Formula & Symmetry & Functional & d$_{NN}$(Ge–S) [Å] & d$_{NN}$(Bi–S) [Å] & d$_{NN}$(Ba–S) [Å] \\
\hline
orthorhombic Ba2 Bi1 Ge1 S5 & Cmc2$_{1}$, No. 36 & r2SCAN+rVV10 & 2.26 & 2.58 & 3.17 \\